When Pd$_7$Pt [Fm-3m] is calculated with DFT (r2SCAN), the Curie temperature is 324 K, the magnetic ordering temperature in the mean-field approximation is 398 K, the Curie–Weiss θ is 397 K and the magnon bandwidth W is 781 meV. When VTaO$_4$ [F222] is calculated with PET-OMat-S (machine-learned potential) (remark: not the ground state), the θ$_D$^el is 439.4 K. We ran DFT (r2SCAN) on Al$_2$S$_3$ [Pbcn] and found that its lowest zone-centre optic mode frequency (negative when imaginary) is 124.5 cm⁻¹. When MnPd$_2$Pt$_8$ [C2/m] is calculated with DFT (r2SCAN), the shortest Mn–Pt distance is 2.71 Å, the distance between nearest platinum atoms is 2.73 Å and the shortest Pd–Pt distance is 2.75 Å.